Computed values

* CuNb5 (P4/mmm, No. 123), (110) facet, 9.3 Å thin film: rev-vdW-DF2 work function Φ 4.72 eV
* Rh2NiSe4 (C2/m, No. 12), (100) facet, 2 Se termination above Rh: DFT-r2SCAN work function Φ 5.69 eV
* GaTi3N (Cmcm, No. 63), (011) facet: DFT-r2SCAN work function Φ 3.82 eV
* Sn2InNi2, slab cut parallel to the (100) plane, ~9 Å slab cut parallel to {100} of the tetragonal parent structure, with Sb occupying the outermost Sn sites: DFT-HSE06 work function Φ 4.44 eV
* NiCo2Ir (P-6m2, No. 187), (11-20) facet, 3.9 Å thin film: DFT-PBEsol work function Φ 4.81 eV
* Sn3Rh4Sr2Sb (P-4m2, No. 115), (001) facet, a half layer of Sr termination above Rh: DFT-r2SCAN work function Φ 2.45 eV
* Sn5AuP4 (I4/mmm, No. 139), (100) facet, 5.9 Å thin film: DFT-PBEsol (remark: doubtful: the k-mesh, or the interpolation on it, may be too coarse) work function Φ 4.62 eV
* Zn2AgMg8 (C2/m, No. 12), (100) facet, MgZn termination above Mg: DFT-r2SCAN work function Φ 3.95 eV
* Zr23S32 (P1), (001) surface, ending in Zr3S4 over 3 Zr: DFT-r2SCAN work function Φ 3.79 eV
* In4CdSb4Se (R3m, No. 160), (0001) facet, Sb termination above In, Sb, In, Sb, In and Sb: r²SCAN+rVV10 work function Φ 5.68 eV
* Bi2Ti (Fddd, No. 70), (010) facet, Bi termination above Ti2Bi2: DFT-r2SCAN work function Φ 4.16 eV
* FeZr2Si2 (P4/mbm, No. 127), (100) facet, 6.1 Å thin film: DFT-HSE06 work function Φ 3.46 eV
* MoTaSe4 (Pmma, No. 51), 2D form, thickness 1 layer: r²SCAN+rVV10+SOC work function Φ 5.60 eV
* Ti3GaN2 (P6_3/mmc, No. 194), (10-10) facet: DFT-r2SCAN work function Φ 3.56 eV
* NiGe (nickel germanide) (P6_3/mmc, No. 194), (0001) facet, a half layer of Ge termination above Ni: DFT-r2SCAN work function Φ 4.60 eV
* CoMn4O8 (C2/m), (110) surface, ending in 2 O over 2 Mn: DFT-r2SCAN work function Φ 7.09 eV
* B2 RhHf, (110) facet, RhHf termination above RhHf: DFT-r2SCAN work function Φ 4.02 eV
* NiCo (R-3m, No. 166), (0001) facet: DFT-r2SCAN work function Φ 4.78 eV
* AuCrTe2 (R-3m), (10-10) surface, 5.7 Å film: DFT-r2SCAN work function Φ 5.01 eV
* half-Heusler MnNiSb, (110) facet, 6.2 Å thin film: DFT (LDA) work function Φ 4.49 eV
* Pt4La4Sr, slab cut parallel to the (100) plane, ~10 Å thick, indexed on the ordered crystal's axes, outermost La replaced by Sc: v2-sregTM work function Φ 3.33 eV
* L12 Pt3Sc, (110) facet, 2 Pt termination above ScPt: DFT-r2SCAN work function Φ 4.77 eV
* Bi2SnBa, slab cut parallel to the (001) plane, ~9 Å thick, indexed on the ordered crystal's axes, outermost Bi replaced by As: DFT-r2SCAN (remark: doubtful: the cells may differ in a second way, such as a distortion that only some of them made, so their differences needn't come from the stated change) work function Φ 3.87 eV
* Sn2Ag2Mg2Ca (R-3m, No. 166), (01-12) facet, Ca termination above Ag: DFT-r2SCAN work function Φ 2.86 eV
* LaGaBi2 (P6/mmm), (10-10) surface: r²SCAN+rVV10 work function Φ 3.73 eV
* FeReP (Pnma, No. 62), (112) facet, spin polarisation off: DFT-r2SCAN work function Φ 4.61 eV
* Ti4BN3 (C2/m, No. 12), (101) facet: DFT-r2SCAN work function Φ 3.37 eV
* MnCr5Ta6 (Immm, No. 71), (001) facet, 6.5 Å thin film: rMS-RPBEl work function Φ 4.50 eV
* IrYSr2O6 (P2_1/c, No. 14), (10-1) facet, O termination above O and O: DFT-r2SCAN work function Φ 4.54 eV
* Ni3Mg (P6_3/mmc, No. 194), (10-10) facet, 8.9 Å thin film: DFT-PBEsol work function Φ 3.97 eV
* Au2V (Immm, No. 71), (001) facet, Au termination above V: DFT-r2SCAN work function Φ 4.82 eV
* MnMo3 (P4/mmm, No. 123), (114) facet: DFT-r2SCAN work function Φ 4.11 eV